formula; space group; system; functional; result
Ce2ThO6; Immm; -; DFT-r2SCAN; "mean Bader charge on cerium atoms 2.40 e; mean Bader charge on thorium atoms 2.77 e; mean Bader charge on oxygen atoms -1.26 e"
rhombohedral UCaO4; -; -; DFT-HSE06; "calculated maximum gap around the Fermi energy 3.854 eV; calculated occupied-unoccupied gap 3.854 eV"
K4Np3VS8; R-3m; -; r²SCAN+rVV10; "plasma frequency ωp 1.04 eV; rms electron group velocity at EF 2.33 ×10⁵ m/s; bulk resistivity × electron mean free path 107 ×10⁻¹⁶ Ω m²; lowest free-carrier plasma energy 0.05 eV; largest principal plasma frequency 1.28 eV; figure of merit ρλ along the optimal transport axis 71.2 ×10⁻¹⁶ Ω m²"
Cu2MnGeSe4(110); Pmn2_1; outermost layer MnSe, subsurface CuSe; DFT-r2SCAN; calculated Eg,surf 0.58 eV